First-principles data

tin monoxide (Cmce), (110) surface plane, outermost layer O, subsurface Sn, pattern: 2 of 2 that end so, from the bulk band edges by HSE06 hybrid DFT -> VBM depth below vacuum 5.32 eV; vs lab value: SnO (P4/nmm): surface ionisation energy 4.65 eV (film, p-type, measured in air, photoelectron spectroscopy in air)
hafnium zirconium silicide HfZr5Si4 (P4/m) by r2SCAN meta-GGA -> average Bader charge of Hf 0.86 e, average Bader charge of Zr 1.16 e, average Bader charge of Si -1.67 e